Simulation summary

Task: estimate the r2SCAN meta-GGA result for C<sub>2</sub>CdCsO<sub>6</sub> [C2/c, monoclinic].
Answer: energy above hull (E<sub>hull</sub>) 89 meV atom⁻¹, E<sub>coh</sub> 4.86 eV atom⁻¹, electronic DOS g(E<sub>F</sub>) 0.45 per eV per atom, unrenormalised electronic heat capacity coefficient 10.5 mJ/(mol K²) and ρ 3.96 g/cm^3

Task: estimate the r2SCAN meta-GGA result for NiRhTi<sub>4</sub> [P4/mmm, tetragonal].
Answer: energy above hull (E<sub>hull</sub>) 7 meV atom⁻¹, E<sub>coh</sub> 5.27 eV atom⁻¹, electronic DOS g(E<sub>F</sub>) 0.60 per eV per atom, unrenormalised electronic heat capacity coefficient 8.52 mJ/(mol K²) and ρ 6.58 g/cm^3